compound  space group  system  method  remark  result
lanthanum oxide  No. 164  interstitial Ta diffusion, hexagonal, net charge +5  r2SCAN  -  energy barrier for migration within the (0 0 1) plane 1.73 eV; upper limit on E$_{mig}$ for 3D diffusion 2.76 eV
Al2O3  C2/m  F migration by the interstitial mechanism, θ-phase, charge -1  r2SCAN  -  migration barrier along [0 1 0] 0.69 eV; two-dimensional migration barrier ΔE$_m$ in the (0 0 1) plane (upper limit) 1.80 eV; upper limit on E$_{mig}$ for 3D diffusion 2.20 eV
HfSiO4  -  He migration by the interstitial mechanism, zircon-type, charge 0  CCSD(T) embedded in RPA+  this method missed its lab check  migration barrier along [0 0 1] 0.06 eV
chalcopyrite GaAlAs$_2$  -  interstitial Al diffusion, ion charge: 3, path: the easiest  HSE06 on a learned potential's paths  -  diffusion barrier 1.01 eV